Task: estimate the PBEsol+DMFT result for rhombohedral NbNi₄ in #166.
Answer: largest long-lived d-shell local moment in the paramagnetic state 0.334 μB, largest equal-time local magnetic moment of any d shell 1.723 μB and ratio of the quasiparticle effective mass to the band mass 2.175

Task: estimate the PBEsol+DMFT result for orthorhombic B₂Mn₂Si in #65.
Answer: largest long-lived d-shell local moment in the paramagnetic state 0.339 μB, largest equal-time local magnetic moment of any d shell 1.833 μB and ratio of the quasiparticle effective mass to the band mass 1.433

Task: estimate the PBEsol+DMFT result for trigonal BaNiO₂ in #152.
Answer: largest long-lived d-shell local moment in the paramagnetic state 1.873 μB and largest equal-time local magnetic moment of any d shell 1.911 μB

Task: estimate the PBEsol+DMFT result for triclinic CrF₆Ge in #2 (cell parameters taken from CuGeF₆).
Answer: largest long-lived d-shell local moment in the paramagnetic state 3.931 μB and largest equal-time local magnetic moment of any d shell 3.954 μB